DFT results

When Ag2RhCa8 in C2/m is calculated with r2SCAN, the lightness (L*) is 82, the a* coordinate in CIELAB color space is -3, the yellowness (b*) is 5 and the C* is 5.
When AgLaMgCa(110) surface in P4mm (8.0 Å thick film) is calculated with PET-MAD-S 1.6 (machine-learned potential), the E_surf is 0.74 J m-2.
When a neutral Mg vacancy (14-fold site) in Mg5GaSn in P4/mmm (28-atom cell) is calculated with LDA, the density of states within about 0.4 eV of the Fermi energy is 0.297 states/eV per atom.
When Ru3W(10-11) surface in P-6m2 (terminated by Ru over Ru and W and, on the other side, terminated by Ru over W) is calculated with r2SCAN, the average surface formation energy is 3.09 J m-2 and the half the trace of the mean surface stress tensor (tensile positive) is 4.4 N/m.